Computed values

Q: What does r2SCAN+rVV10 give for Y2ScRh3Ni3In3 (Imm2)?
A: The unit-cell volume is 403.2 Å³ and the number of formula units Z is 2.